DFT results

## tetragonal strontium lanthanum copper germanide SrLaCu₂Ge₁₂ (I4/mmm), +1% (100) biaxial strain
DFT (PBEsol) results
V/N: 20.1 Å³ per atom

## triclinic Na₂Ba₂UO₂S₄ (P-1), Ho replacing Na, optimal growth conditions for forming the defect
r2SCAN with HSE06 band edges results
remark: further charges may be stable
formation energy E_f of the defect with charge +2 for a Fermi level at the top of the valence band: -2.09 eV
formation energy E_f of the defect with charge +1 for a Fermi level at the top of the valence band: -1.00 eV

## rhombohedral sodium neptunium zirconium sulfide Na₃Np₃ZrS₈ (R-3m)
r2SCAN meta-GGA results
valence-band hole effective mass within the ab plane: 0.75 m_0

## Ti2InN (P63/mmc)
r2SCAN meta-GGA results
density: 6.52 g/cm^3
cohesive energy of the solid: 5.35 eV atom⁻¹
D(E_F): 0.543 per eV per atom
measured: density 6.54 g/cm³ (hexagonal, X-ray density)